r2SCAN meta-GGA gives LaIr2In7 (space group I4/mmm) a plasma energy ħω_p of 4.56 eV, an rms electron group velocity at EF of 6.00 ×10⁵ m/s, a resistivity–mean free path product (ρλ) of 15.4 ×10⁻¹⁶ Ω m², a min. plasma freq. of 3.83 eV, a largest principal value of ωp of 4.89 eV and a resistivity–mean free path product along the best axis of 13.6 ×10⁻¹⁶ Ω m².
r2SCAN meta-GGA predicts that ordered BaGa₁.₅Al₂.₅ (space group P4̄m2, no. 115) has a 400–700 nm absorption cross section per volume of a sphere in water in the small-particle limit of 10 μm²/μm³ and a 700–1350 nm absorption cross section per volume of a sphere in water in the small-particle limit of 4.7 μm²/μm³.
HSE06 + SOC gives holes in Mg2Sn2As3P (space group C2) a Seebeck coefficient α for a doping density of 1e+18/cm³ at 600 K of 586 uV/K, a Seebeck coefficient α for a doping density of 1e+19/cm³ at 600 K of 391 uV/K, a Seebeck coefficient α for a doping density of 1e+20/cm³ at 600 K of 216 uV/K and a Seebeck coefficient α for a doping density of 1e+21/cm³ at 600 K of 93 uV/K.
r2SCAN meta-GGA gives ScPd₄Zn₃ (space group R3̄m, no. 166) a reflectance at a wavelength of 450 nm of 48 %, a reflectance at a wavelength of 550 nm of 49 %, a reflectance at a wavelength of 633 nm of 56 % and a reflectance at a wavelength of 650 nm of 57 %.